Computed values

We ran LAK on Ni3PtGe4 (No. 123) and found that its cell volume is 112.2 Å³, its number of atoms in the cell is 8 and its volume per atom is 14.03 Å³.

We ran rigid-ion Morse (force field) on alpha-quartz GeO2 (P3221) and found that its unit cell volume is 149.6 Å³ and its number of formula units Z is 3.

We ran r²SCAN+rVV10 on PuLa2Li3Se6 (No. 12) and found that its unit cell volume (24 atoms) is 602.2 Å³.

When Th2CuAgP2O2 (P-4m2) is calculated with PBEsol, the unit-cell volume is 128.4 Å³ and the number of formula units Z is 1.

We ran PET-MAD-S 1.6 (machine-learned potential) on β-HGaO2 and found that its volume of the conventional unit cell is 63.15 Å³, its number of atoms in the cell is 8 and its volume per atom is 7.893 Å³.

When RaO (No. 194) is calculated with HSE06, the unit cell volume is 89.87 Å³, the number of atoms in the cell is 4 and the volume per atom is 22.47 Å³.

When Sr3P4O13 (No. 2) is calculated with r2SCAN, the unit cell volume is 540.0 Å³, the number of atoms in the cell is 40 and the volume per atom is 13.50 Å³.

We ran r2SCAN on PdRu3Sr2As4 (No. 21) and found that its unit cell volume (20 atoms) is 405.4 Å³.

We ran PBEsol on AlMo2 (No. 194) and found that its unit cell volume is 90.07 Å³ and its number of formula units Z is 2.

We ran r²SCAN+D4 on PaXeF9 (No. 1) and found that its volume of the unit cell (11 atoms) is 166.7 Å³ and its volume per atom is 15.15 Å³.

We ran BEEF-vdW on InCd2Sc3 (No. 123) and found that its cell volume is 135.8 Å³ and its number of formula units Z is 1.

We ran PET-MAD-S 1.6 (machine-learned potential) on In2AlGa3N6 (No. 157) and found that its unit cell volume (12 atoms) is 149.9 Å³.

We ran r2SCAN on HgMg2S3 (Cm) and found that its cell volume (12 atoms) is 285.2 Å³.

We ran r2SCAN on AuGe (No. 194) and found that its volume of the conventional unit cell (4 atoms) is 78.53 Å³.

We ran r²SCAN+rVV10 on InNdO3 (No. 185) and found that its unit cell volume is 449.4 Å³ and its number of formula units Z is 6.

We ran r²SCAN+U on PdFeRbF6 (No. 129) and found that its unit cell volume (18 atoms) is 279.2 Å³.